Simulation summary

Formula, Symmetry, Case, Method, Remark, Result
RbKAgSb, "P21/m, no. 11", -, r2SCAN+rVV10, -, Sb NQCC (absolute value) 122 MHz; highest nuclear quadrupole resonance frequency of antimony 33.6 MHz
LuP3O9, "Cc, no. 9", (111) facet, r2SCAN, may be polar, E_surf 0.95 J/m2
Ce3PuN6, "P-1, no. 2", -, r2SCAN, -, hole effective mass mh* at 2° from [010] 2.9 mₑ; hole effective mass mh* at 6° to the [101] axis 17 mₑ; hole effective mass mh* at 4° to the [10−1] axis 31 mₑ
TiAsSe, "Immm, no. 71", -, r2SCAN, -, bulk modulus B 103 GPa
purple bronze TlMo6O17, -, "(0001) facet, outermost layer a half layer of Tl, subsurface O", r2SCAN, -, "surface relaxation Δz of the outer Tl atoms (relative to the slab center, outward positive) -0.23 Å"
Ac3BC2N, "Cmcm, no. 63", -, r2SCAN, -, mass density 7.96 g/cc; cohesive energy 5.77 eV/atom
MgGa2Al3, "C2/m, no. 12", -, r2SCAN, -, hyperbolic spectral bandwidth Δ(ħω) 0.00 eV; average interband ε₂ between 800 and 2500 nm 91
BaNiN, "P42/mmc, no. 131", -, PBEsol, -, ΔHf -0.52 eV/atom
Zr5Ge3N, "P63/mcm, no. 193", -, r2SCAN, -, ρ (I ∥ a) at 300 K 93 μΩ·cm; resistivity parallel to c at 300 K 40 μΩ·cm
ordered Sn0.5Ge0.5, "P3m1, no. 156", under biaxial strain of -0.75% in the (11-20) plane, MACE-MPA-0+D3(BJ) (machine-learned potential), -, lowest optical phonon frequency at Γ (imaginary shown as negative) 35.51 cm-1
NaNiIO6, P312, -, r2SCAN, -, ΔHf -0.84 eV/atom
CrNi2Ir, "Pmm2, no. 25", 193Ir nuclear gamma resonance (NGR) spectrum, r2SCAN, -, Ir isomer shift δ (vs. Ir metal) 1.27 mm/s
Mg2CdSe3, "Cc, no. 9", "Cd on the Se site (Cd_Se), at (0.37, 0.09, 0.12), Wyckoff 4a", r2SCAN+rVV10 with HSE06 band edges, -, (+3/+2) defect level above the top of the valence band 0.01 eV; (+3/+2) defect level below the bottom of the conduction band 2.87 eV; (+2/+1) defect level above the top of the valence band 1.75 eV; (+2/+1) defect level below the bottom of the conduction band 1.14 eV; (+1/0) defect level above the top of the valence band 1.81 eV; (+1/0) defect level below the bottom of the conduction band 1.07 eV
Ca2Y3S6, "C2/m, no. 12", -, r2SCAN, -, "L* (CIELAB colour) 41; colour parameter a* -2; CIELAB b* (+ yellow, − blue) -8; C* 9"
La4Ni2Zn3, "C2/m, no. 12", -, r2SCAN, -, "L* (CIELAB colour) 81; colour parameter a* 0.00; CIELAB b* (+ yellow, − blue) 0.00; C* 1"
La3NiPt3, "Imm2, no. 44", -, r2SCAN, -, PDOS(EF) of lanthanum 5d orbitals per eV per atom of La 0.85; PDOS(EF) of lanthanum 4f orbitals per eV per atom of La 0.075; PDOS(EF) of nickel 3d orbitals per eV per atom of Ni 0.65; PDOS(EF) of platinum 5d orbitals per eV per atom of Pt 0.21